{"formula": "Sr3IrMnO7", "sg": "I4mm", "xc": "PBE+U", "conventional cell volume (24 atoms) [Å³]": 318.2}
{"formula": "ThTeF2", "sg": "Pmmn", "xc": "r2SCAN", "unit-cell volume [Å³]": 155.9, "number of atoms in the cell": 8}
{"formula": "Ti2HO", "sg": "P-3m1", "xc": "r2SCAN", "conventional cell volume (4 atoms) [Å³]": 37.20}
{"formula": "Ca2MgTl4Al2", "sg": "C2/m", "xc": "PBEsol", "volume of the unit cell (Z = 2) [Å³]": 445.5, "volume per atom [Å³]": 24.75}
{"formula": "Al3P2As", "sg": "Imm2", "xc": "mBEEF", "volume of the conventional unit cell [Å³]": 253.8, "number of atoms in the cell": 12}
{"formula": "Ca4Te3Se", "sg": "Pm-3m", "xc": "PET-OMat-S (machine-learned potential)", "unit cell volume [Å³]": 250.6, "number of formula units Z": 1}
{"formula": "Ta2AsP", "sg": "Amm2", "xc": "PET-OMAD-S (machine-learned potential)", "unit-cell volume [Å³]": 390.5, "number of formula units Z": 6}
{"formula": "In2TeS", "sg": "Ima2", "xc": "optB88-vdW", "unit cell volume (16 atoms) [Å³]": 485.3}
{"formula": "SrV3NSe4", "sg": "P2/m", "xc": "r2SCAN", "cell volume [Å³]": 376.6, "number of formula units Z": 2}
{"formula": "IrPt5Cu4", "sg": "P4/mmm", "xc": "HSE06", "volume of the unit cell [Å³]": 138.1, "number of formula units Z": 1, "volume per atom [Å³]": 13.81}
{"formula": "RuCuAl", "sg": "F-43m", "xc": "r2SCAN", "cell volume (Z = 4) [Å³]": 178.4}
{"formula": "CdI2-type MgI2", "sg": "P-3m1", "xc": "SCAN", "unit cell volume (Z = 1) [Å³]": 107.0, "volume per atom [Å³]": 35.67}
{"formula": "LiZrSe2", "sg": "Fd-3m", "xc": "r2SCAN", "cell volume (64 atoms) [Å³]": 1291, "volume per atom [Å³]": 20.17}
{"formula": "Ge2BiSbSe5", "sg": "R3m", "xc": "LDA", "unit cell volume (hexagonal axes, Z = 3) [Å³]": 664.1}
{"formula": "LaCmAu2", "sg": "Pmmn", "xc": "r2SCAN", "cell volume V (8 atoms) [Å³]": 211.6, "volume per atom [Å³]": 26.45}
{"formula": "Nd2Mo3O12", "sg": "Pbcn", "xc": "r2SCAN", "volume of the unit cell [Å³]": 1558, "number of atoms in the cell": 68, "volume per atom [Å³]": 22.91}
{"formula": "BaGa2SiTe6", "sg": "P1", "xc": "HSEsol", "cell volume [Å³]": 327.2, "number of formula units Z": 1}
{"formula": "MgCd4O5", "sg": "I4/mmm", "xc": "SevenNet-0 (machine-learned potential)", "volume of the conventional unit cell [Å³]": 260.0, "number of formula units Z": 2}
{"formula": "Sb4Se3Te3", "sg": "Pm", "xc": "MACE-MPA-0+D3(BJ) (machine-learned potential)", "conventional cell volume [Å³]": 286.7, "number of atoms in the cell": 10}
{"formula": "CrTaS4", "sg": "P-6m2", "xc": "rev-vdW-DF2", "volume of the conventional unit cell [Å³]": 106.2, "number of formula units Z": 1, "volume per atom [Å³]": 17.70}
{"formula": "Tl4CdI6", "sg": "P4/mnc", "xc": "optB88-vdW", "unit cell volume [Å³]": 830.5, "number of formula units Z": 2}
{"formula": "BaCaY2O8", "sg": "Cm", "xc": "r2SCAN", "cell volume [Å³]": 354.4, "number of atoms in the cell": 24}
{"formula": "Sb2STe2", "sg": "Cm", "xc": "PET-OMAD-S+D3(BJ) (machine-learned potential)", "cell volume (20 atoms) [Å³]": 526.4}
{"formula": "Sr2PbSnO6", "sg": "P4/mmm", "xc": "PW91", "volume of the unit cell (Z = 1) [Å³]": 152.0}
{"formula": "BaMn2(P2O7)2", "sg": "P-1", "xc": "r²SCAN+U", "unit cell volume [Å³]": 282.4, "number of atoms in the cell": 21}
{"formula": "HfTiVN3", "sg": "I4mm", "xc": "PBEsol", "cell volume V [Å³]": 118.9, "number of atoms in the cell": 12, "volume per atom [Å³]": 9.911}
{"formula": "Bi2Pd", "sg": "I4/mmm", "xc": "optB88-vdW", "cell volume (Z = 2) [Å³]": 155.3}
{"formula": "LaYBC2", "sg": "I4mm", "xc": "PET-OMat-S (machine-learned potential)", "unit cell volume (Z = 2) [Å³]": 159.3}
{"formula": "SnSi2Ge3", "sg": "P3m1", "xc": "r2SCAN", "unit cell volume (6 atoms) [Å³]": 141.9}
{"formula": "R8 elemental silicon", "xc": "PBE", "cell volume (hexagonal axes) [Å³]": 437.1, "number of atoms in the cell": 24}
{"formula": "InGa3Sb2As2", "sg": "R3m", "xc": "r2SCAN", "cell volume (hexagonal axes) [Å³]": 654.0, "number of formula units Z": 3, "volume per atom [Å³]": 27.25}
{"formula": "Ca4Bi6O13", "sg": "Amm2", "xc": "r2SCAN", "volume of the conventional unit cell [Å³]": 749.8, "number of formula units Z": 2}